Calculated properties

PBEsol gives Ni2MgSn (Fm-3m) a unit cell volume of 226.1 Å³, a number of formula units Z of 4 and a volume per atom of 14.13 Å³.

PBE+D3(BJ) gives SnSSe (R3m) a volume of the conventional unit cell (hexagonal axes) of 202.7 Å³ and a number of formula units Z of 3.

PBEsol gives Cs2Ag2Cd2Te3Se (C2) a unit cell volume (20 atoms) of 623.9 Å³.

PET-OMat-S (machine-learned potential) predicts that LiGePSe (R3m) has a volume of the unit cell (hexagonal axes, 12 atoms) of 264.8 Å³.

r2SCAN+U gives BiNi<sub>2</sub>InO<sub>6</sub> (bismuth nickel indium oxide) (R3) a cell volume (hexagonal axes) of 347.4 Å³ and a number of atoms in the cell of 30.

PBEsol predicts that ordered In<sub>0.25</sub>Al<sub>0.75</sub>P (P-4m2) has a volume of the unit cell of 172.7 Å³ and a number of atoms in the cell of 8.

TM gives Sr<sub>3</sub>SSe<sub>2</sub> (Immm) a unit-cell volume of 351.5 Å³ and a number of formula units Z of 2.

r2SCAN+rVV10 predicts that TlAgS (thallium silver sulfide) (P2<sub>1</sub>3) has a volume of the unit cell of 295.2 Å³ and a number of atoms in the cell of 12.

HSE06 predicts that HgCN<sub>2</sub> (R-3m) has a unit cell volume (hexagonal axes) of 169.5 Å³ and a number of atoms in the cell of 12.

r2SCAN+D4 gives LiSiBO<sub>4</sub> (I-4) a cell volume (14 atoms) of 130.3 Å³.

PBE+U predicts that CdCo<sub>3</sub>Mn<sub>4</sub>O<sub>12</sub> (cadmium cobalt manganese oxide) (Im-3) has a cell volume (Z = 2) of 408.4 Å³.

r2SCAN+rVV10 gives C<sub>12</sub>H<sub>12</sub>F<sub>12</sub> (P-1) a cell volume of 326.2 Å³ and a number of atoms in the cell of 36.